Computed values

[r2SCAN meta-GGA] full-Heusler HfNi₂Sn (space group Fm3̄m): volume of the conventional unit cell = 241.5 Å³, number of formula units Z = 4
[EAM (force field)] orthorhombic Pt₅Ti₂Al₇ (space group Cmmm) (remark: doubtful: it relaxed to a cell whose proportions differ from the given one's by over 8%): volume of the conventional unit cell (Z = 2) = 437.3 Å³
[r2SCAN meta-GGA] cubic TlRhF₃ (space group Pm3̄m): volume of the conventional unit cell = 76.70 Å³, number of formula units Z = 1
[DFT (PBEsol)] trigonal SnSi₃O₈ (space group P3): volume of the conventional unit cell = 211.4 Å³, number of formula units Z = 1